Computed values

| Crystal | Symmetry | Case | Functional | Remark | Result |
|---|---|---|---|---|---|
| monoclinic W2AgLaO8(1 1 0) slab | C2/m | terminated by O over O and LaAgO2, from the bulk band edges | HSE06 hybrid DFT | - | surface electron affinity 2.82 eV |
| monoclinic Ga2Cu2Te3Se(1 1 -1) slab | C2 | terminated by CuGaTeSe over CuTe, from the bulk band edges | HSE06 hybrid DFT | - | surface electron affinity 3.87 eV |
| rhombohedral BaCa6O17P4(11-26) slab | R-3m | terminated by half a plane of O over Ca, O, half a plane of O and O, from the bulk band edges | r2SCAN meta-GGA | - | surface electron affinity 1.22 eV |
| melilite CoSr2Si2O7(1 1 0) slab | - | terminated by half a plane of Co over 2 O, from the bulk band edges | r2SCAN+U | - | surface electron affinity 1.38 eV |
| BaLaBS4 | P21/m | (10-1) surface, ending in La over 2 S, from the bulk band edges | r2SCAN meta-GGA | - | surface electron affinity 1.81 eV |
| CaMgSnO4 | Imma | (001) surface, ending in Ca over 2 O, from the bulk band edges | HSE06 hybrid DFT | - | surface electron affinity 1.59 eV |
| TaAsO5 | - | (100)-cut slab, ≈10-Å-thick layer with the outermost O substituted by S, indices in the ordered crystal's lattice basis | DFT-LDA | - | electron affinity 5.15 eV |
| tetragonal PdRb2I6(1 0 1) slab | I4/m | slab thickness = 6.3 Å | mTASK | - | surface electron affinity 4.71 eV |
| FeOCl | - | sheet | r2SCAN meta-GGA | not the ground state | electron affinity 6.52 eV |
| tetragonal Rb2CsSiF7(1 0 0) slab | P4/mbm | terminated by Rb over F, from the bulk band edges | HSE06 hybrid DFT | - | surface electron affinity -0.84 eV |
| Sb6O7(SO4)2 | Ccc2 | (010) surface, ending in O over Sb, from the bulk band edges | r2SCAN meta-GGA | - | surface electron affinity 2.93 eV |
| KAuCl2 | P63/mmc | (11-20) surface, 5.0 Å film | MS1 | - | surface electron affinity 2.12 eV |
| Pb(AsF6)F | P-1 | (101) surface, ending in F over half a plane of F, half a plane of F, AsF, F and F, from the bulk band edges | HSE06 hybrid DFT | - | surface electron affinity 4.36 eV |
| orthorhombic IrCuSiS4(1 0 1) slab | Imma | terminated by Cu over 3 S, from the bulk band edges | r2SCAN meta-GGA | - | surface electron affinity 4.80 eV |
| monoclinic LaGeS3(0 0 1) slab | P21/c | terminated by S over GeS, from the bulk band edges | HSE06 hybrid DFT | - | surface electron affinity 3.46 eV |
| monoclinic Zn2SnMgO4(0 1 0) slab | Cm | slab thickness = 6.7 Å | DFT-LDA | - | surface electron affinity 2.83 eV |
| rhombohedral AlFeLa2O6(11-20) slab | R-3 | terminated by O over O and O, from the bulk band edges | HSE06 hybrid DFT | - | surface electron affinity 3.22 eV |
| triclinic CuGeF6(1 1 1) slab | P-1 | terminated by F over 2 F, from the bulk band edges | r2SCAN meta-GGA | - | surface electron affinity 6.90 eV |
| Tl2SeBr6 | I4/m | (101) surface, 17.7 Å film | r2SCAN meta-GGA | - | surface electron affinity 4.81 eV |
| orthorhombic Sn3GeO8(0 1 0) slab | Immm | terminated by 2 O over Sn3GeO4, from the bulk band edges | HSE06 hybrid DFT | - | surface electron affinity 6.29 eV |
| monoclinic TaInO3(0 1 0) slab | C2/m | slab thickness = 8.3 Å | DFT-LDA | - | surface electron affinity 3.15 eV |
| 2H-MnBaO3(10-10) slab | P63/mmc | terminated by Ba over O, from the bulk band edges | HSE06 hybrid DFT | - | surface electron affinity 1.37 eV |
| hexagonal W2Se3S(0001) slab | P-6m2 | terminated by Se over W, Se and S, from the bulk band edges | HSE06 hybrid DFT | - | surface electron affinity 4.33 eV |
| orthorhombic Cd4BeTe5(1 0 0) slab | Imm2 | slab thickness = 8.9 Å | HSE06 hybrid DFT | - | surface electron affinity 3.40 eV |
| Zr2TiS3Se3 | Cm | sheet, 1 layer | r2SCAN+D3(BJ) | - | surface electron affinity 5.47 eV |
| orthorhombic Ba3Sb2O(1 1 0) slab | Pbam | terminated by Ba over O, from the bulk band edges | r2SCAN+rVV10 | - | surface electron affinity 2.85 eV |
| Sb2SeS2 | - | sheet | r2SCAN meta-GGA | - | electron affinity 4.22 eV |
| PdP2 | C2/c | (110) surface, ending in P over P and Pd, from the bulk band edges | HSE06 hybrid DFT | - | surface electron affinity 4.62 eV |
| monoclinic Al2GaP3(3 3 -1) slab | Cc | terminated by Al2GaP3 over Al2GaP3, from the bulk band edges | r2SCAN meta-GGA | - | surface electron affinity 3.90 eV |
| alpha′H-Ca2SiO4(0 1 0) slab | Pnma | terminated by half a plane of Ca over O, from the bulk band edges | r2SCAN meta-GGA | - | surface electron affinity 0.03 eV |
| tetragonal WAl2O6(0 0 1) slab | P42/mnm | terminated by AlO2 over WO2, from the bulk band edges | HSE06 hybrid DFT | - | surface electron affinity 3.29 eV |
| rhombohedral CaSrSe2(10-17) slab | R-3m | terminated by half a plane of Ca over Se, from the bulk band edges | r2SCAN+rVV10 | - | surface electron affinity 2.16 eV |